crystal  symmetry  case  method  remark  result
Cu2InGaTe4  I-4  -  r2SCAN + SOC  The undoped crystal's own electrons and holes change the coefficient by 10 μV/K or more up to 10¹⁸ per cm³ at 600 K and up to 10¹⁹ at 900 K, and the second set's often at heavier doping and lower temperature too. Those values, of which some even have their sign reversed, hang on the gap, and on giving electrons and holes the same relaxation time. r2SCAN usually makes a gap too narrow. HSE06 gives these bands a gap of 1.00 eV  intrinsic Seebeck coefficient along the a axis at room temperature -577 μV K⁻¹; intrinsic Seebeck coefficient along the a axis at 600 K -285 μV K⁻¹; intrinsic Seebeck coefficient along the a axis at 900 K -190 μV K⁻¹; Seebeck coefficient Sc of the undoped material at room temperature -541 μV K⁻¹; Seebeck coefficient Sc of the undoped material at 600 K -243 μV K⁻¹; Seebeck coefficient Sc of the undoped material at 900 K -120 μV K⁻¹
AlTi₄N₃ (0001) on BiCuS₂ (001)  -  -  r2SCAN+rVV10  -  shortest nearest-neighbor distance across the interface 2.32 angstrom; potential step due to the interface dipole -0.0167 eV
C10H22CoN4O16P4  P-1  -  r2SCAN+U+rVV10  -  asymptotic Curie temperature -0.19 K
potassium hexafluorocuprate(III) (K₃CuF₆)  No. 14  -  DFT-r2SCAN  -  V/N 16.0 A^3/atom
Sc₂PdAl₃  No. 166  -  DFT-r2SCAN  -  Re εr at 633 nm wavelength -6.2; imaginary dielectric function ε2(633 nm) 14
InIrO₄  No. 14  -  DFT-r2SCAN  -  calculated band gap Eg 0.00 eV
YPd₆Ge  No. 123  -  DFT-r2SCAN  -  C_abs/V of a small sphere in water (400–700 nm) 12 μm²/μm³; C_abs/V of a small sphere in water (700–1350 nm) 3.7 μm²/μm³
(H3O)Al(H5O2)F5·2H2O  Pc  -  DFT-r2SCAN  -  powder SHG coefficient 0.06 pm/V; largest nonlinear optical coefficient d with fundamental and second harmonic polarised in the same direction 0.14 pm/V; nonlinear optical Miller delta δM 0.060 pm/V
Cs2MgCdBi2  P-4m2  -  r2SCAN+rVV10  -  electron DOS mass mde 0.18 mₑ; CB effective density of states at room temperature 1.9e+18 per cm³; E_CB2 − E_CB1 0.52 eV; hole mass 0.40 mₑ; density of states effective mass of holes 1.2 mₑ; valence-band effective DOS at room temperature 3.1e+19 per cm³
Mn₃O₂F₆  No. 2  -  r2SCAN+U  -  crystal density 4.13 g/cm^3
Ag₃Bi₃SnS₈  No. 166  -  DFT-r2SCAN  -  ΔE_hull 8 meV atom⁻¹; atomisation energy per atom 3.17 eV/atom; crystal density 6.30 g/cm^3; E_form (SOC) -0.287 eV/atom
RbCoCr₂O₈  No. 2  -  r2SCAN+U  -  ΔE_hull 37 meV atom⁻¹; crystal density 3.58 g/cm^3
SrLaAg₄  No. 71  -  DFT-r2SCAN  -  Vzz(Sr) -1.66 ×10²¹ V/m²; EFG asymmetry parameter η at the Sr site 0.84; magnitude of e²qQ/h at the Sr site 12.3 MHz; highest Sr NQR frequency 1.92 MHz; Vzz(La) -4.20 ×10²¹ V/m²; EFG asymmetry parameter η at the La site 0.06
Hf₅Co₂Te₂  No. 63  -  DFT-r2SCAN  -  formation energy per atom -0.53 eV/atom
MgNi₂O₄  No. 63  -  r2SCAN+U  has imaginary modes; without LO-TO splitting  ω_max(Γ) 622 cm^-1
KGd₂CuSe₄  No. 63  T = 300 K  r2SCAN+rVV10  -  ω at 50% κph accumulation 37 cm^-1; ω at 90% κph accumulation 93 cm^-1
ZrTi2Si  Cmcm  -  DFT-r2SCAN  -  net magnetization 0.00 μ_B/atom
KCuThSeS2  Cmcm  -  r2SCAN+rVV10  -  ⟨q_Bader⟩(K) 0.83 e; ⟨q_Bader⟩(Cu) 0.36 e; ⟨q_Bader⟩(Th) 2.29 e; ⟨q_Bader⟩(Se) -1.09 e; ⟨q_Bader⟩(S) -1.19 e
wurtzite CdO  P63mc  -  DFT-r2SCAN  -  C11 142 GPa; C12 111 GPa; C13 93.9 GPa; C33 91.9 GPa; C44 19.5 GPa
Ba₆AuO₂  No. 15  -  r2SCAN+rVV10  -  calculated band gap Eg 0.00 eV
Pb₂HgO₂Cl₂  No. 12  -  r2SCAN and r2SCAN+rVV10  -  wavenumber of the highest-lying longitudinal polar phonon 604 cm^-1
Hf₂N₂Po  No. 137  -  DFT-r2SCAN  -  bulk elastic modulus 119 GPa
Nb₂PdSe₂S₄  No. 12  -  r2SCAN+rVV10  -  C11 40.5 GPa; C12 13.2 GPa; C13 22.8 GPa; C22 159 GPa; C23 25.7 GPa; C33 155 GPa
Pb₂GeSSe₂  No. 107  -  DFT-r2SCAN  -  formation energy per atom -0.48 eV/atom